First-principles data

Task: estimate the r²SCAN result for Al$_4$CuBaGe$_2$ (P4/mmm).
Answer: conventional cell volume (8 atoms) 164.9 Å³